r2SCAN run on Co6TaTi5 (Immm, orthorhombic) finished: ρλ along the worst axis = 14.3 ×10⁻¹⁶ Ω m², degree of spin polarization of the current = 33 %
r2SCAN run on BiIrMg3 (Pmma, orthorhombic) finished: ρλ along the worst axis = 25.0 ×10⁻¹⁶ Ω m²
r2SCAN run on ZnIrRh2 (P4/mmm, tetragonal) finished: ρλ along the worst axis = 9.56 ×10⁻¹⁶ Ω m²
r2SCAN run on Zr2VPd4As4 (Pm) finished: ρλ along the worst axis = 131 ×10⁻¹⁶ Ω m²
r2SCAN run on AgPd2Y4 (R-3m, rhombohedral) finished: ρλ along the worst axis = 17.7 ×10⁻¹⁶ Ω m²
r2SCAN run on Ir8Nb (I4/mmm, tetragonal) finished: ρλ along the worst axis = 9.82 ×10⁻¹⁶ Ω m²
r2SCAN run on VRhPt14 (P4/mmm) finished: ρλ along the worst axis = 8.28 ×10⁻¹⁶ Ω m², degree of spin polarization of the current = 3 %
r2SCAN run on AgMg5La6 (Cmmm, orthorhombic) finished: ρλ along the worst axis = 24.2 ×10⁻¹⁶ Ω m²
r2SCAN run on CuNi3Sc2Si4 (P-4m2, tetragonal) finished: ρλ along the worst axis = 14.5 ×10⁻¹⁶ Ω m²
r2SCAN run on ZnIr2Co (R3m, rhombohedral) finished: ρλ along the worst axis = 15.9 ×10⁻¹⁶ Ω m², degree of spin polarization of the current = 23 %
r2SCAN run on Mo2NbTa2Ti4 (P-1, triclinic) finished: ρλ along the worst axis = 12.4 ×10⁻¹⁶ Ω m²
r2SCAN run on Sc3MnN4 (Cmmm, orthorhombic) finished: ρλ along the worst axis = 967 ×10⁻¹⁶ Ω m²